DFT results

We ran r²SCAN on monoclinic LiAcTeO5 [No. 15] and found that its average Bader volume per Li atom is 3.1 Å3, its average Bader volume per Ac atom is 21.6 Å3, its average Bader volume per Te atom is 8.3 Å3 and its average Bader volume per O atom is 14.7 Å3.